| Compound | Symmetry | System | Functional | Result |
|---|---|---|---|---|
| CaZrTeO6 | P-31c | (0001) surface, ending in half a plane of Ca over 3 O | r²SCAN | γ_surf 0.76 J m-2 |
| hexagonal Dy2Ni12As7 | P-6 | - | r²SCAN | ΔH_f -0.56 eV/atom |
| orthorhombic C2HCuN4O2 | P212121 | - | r2SCAN+rVV10 | computed E_g^dir 1.00 eV |
| monoclinic HfO2(11-1)/CdTe(100) junction | - | - | r2SCAN+rVV10 | work of separation 0.47 J m-2; shortest interfacial contact distance 2.36 angstrom; interfacial dipole energy -0.50 eV |
| monoclinic Ga2AlAsTe3 | Cm | - | r2SCAN+rVV10 | vibrational free energy at 50 K 28 meV/atom; vibrational free energy at 100 K 23 meV/atom; vibrational free energy at 298 K -35 meV/atom; vibrational free energy at 600 K -182 meV/atom; vibrational free energy at 1000 K -436 meV/atom |
| Cs2AuICl6 | I4/mmm | - | r2SCAN+rVV10 | principal EFG component V_zz at the Cs site 0.59 ×10²¹ V/m²; EFG asymmetry parameter η at the Cs site 0.00; size of the Cs NMR quadrupolar coupling C_Q 0.049 MHz; Cs NQR frequency ν_NQR (highest line) 0.011 MHz; principal EFG component V_zz at the I site -152 ×10²¹ V/m²; EFG asymmetry parameter η at the I site 0.00 |
| rhombohedral ordered CdTe0.25S0.75 | R3m | - | the study of doping limits (r2SCAN+rVV10, against HSE06's band edges) | upper limit of the Fermi level under n-type doping, measured down from the CBM -0.53 eV; p-type doping limit relative to the valence band maximum -0.72 eV; lower of the two doping limits, each measured into the gap from its band edge -0.72 eV |
| orthorhombic ZrWO4 | Pmn21 | - | r²SCAN | calculated density 7.83 g/cm3; decomposition energy (negative if stable) 102 meV/atom; cohesive energy E_c 6.99 eV/atom |
| tetragonal Ba2LaCu2TaO8 | P4/mmm | - | r2SCAN and HSE06 | vibrational frequency with the highest IR intensity 137 cm^-1; intensity of the strongest IR band 4359 km/mol; total integrated IR intensity 14757 km/mol; largest ω_LO among the polar modes 701 cm^-1 |
| tetragonal HfTa4AlGe2 | I4/mcm | - | r²SCAN | cell volume per atom 17.1 Å^3/atom |
| Ca2Pd3 | - | film, in (110) orientation,, roughly 9 angstroms thick | optB88-vdW | computed energy band gap 0.00 eV |
| hexagonal Sc2RuAl3 | P63/mmc | (10-11) surface, outermost layer half a plane of Ru, subsurface 2 Al | r²SCAN | surface relaxation Δz of the outer Ru atoms (relative to the slab center, outward positive) -0.46 angstrom |
| SrAg2O2 | I41/amd | - | r²SCAN | ΔH_f -1.28 eV/atom |
| hexagonal La3NiGa5 | P-62m | - | r²SCAN | unscreened Drude plasma energy 2.41 eV; lowest bulk plasmon energy 13.10 eV; total solar absorptance of an opaque surface 42 %; daylight transmittance of a 10 nm film 17 %; hyperbolic spectral bandwidth Δ(ħω) 0.00 eV; mean interband ε″ (800–2500 nm) 36 |
| Co2GaSn3 | Fmm2 | - | GGA-PBEsol | DOS within ~0.4 eV of E_F 0.694 states/eV per atom |
| Cu2CdGeSe2S2 | C2 | N on Se's site, in the growth that favours it most | r2SCAN with HSE06 band edges | formation energy E_f of the defect with charge 0 for a Fermi level at the top of the valence band 3.30 eV; formation energy E_f of the defect with charge -1 for a Fermi level at the top of the valence band 3.35 eV |
| La2SiO5 | P21/c | at 300 K | r²SCAN | phononic part of the thermal conductivity 2.0 W/mK; phonon thermal conductivity of the isotopically pure crystal 2.0 W/mK; κ_L at 100 nm grain size 1.6 W/mK; lattice contribution to the thermal diffusivity 0.94 mm²/s; volumetric heat capacity at constant volume 2.11 MJ/(m³ K); heat-capacity-weighted phonon–phonon linewidth in per cent of frequency 3.8 |
| tetragonal ZnAl2SnN4 | I-4 | - | GGA-PBEsol | ΔH_f -0.75 eV/atom |
| cubic MgTiIrGa | F-43m | - | MACE-MPA-0 (machine-learned potential) | lowest optical phonon frequency at Γ (imaginary shown as negative) 140.3 cm^-1 |
| hexagonal Mg15Ga | P-6m2 | - | r²SCAN | Mg–Ga nearest-neighbor distance 3.08 angstrom; shortest Mg–Mg distance 3.10 angstrom |
| rhombohedral ZnIrF6 | R-3 | - | SevenNet-l3i5 (machine-learned potential) | K_0 20 GPa |
| YCo2 | P6/mmm | - | r²SCAN | C11 197 GPa; C12 111 GPa; C13 51.1 GPa; C33 161 GPa; C44 47.7 GPa |
| monoclinic C3H5ClN4O4 | P21/c | - | r2SCAN+rVV10 | mean net atomic charge of C from Bader analysis 0.74 e; mean net atomic charge of H from Bader analysis 0.22 e; mean net atomic charge of O from Bader analysis -0.44 e; mean net atomic charge of N from Bader analysis -0.37 e; mean net atomic charge of Cl from Bader analysis -0.09 e |
| cubic calcium scandate (CaSc2O4) | Fd-3m | - | AM05 | orientationally averaged effective hole mass (harmonic average) 1.543 m0 |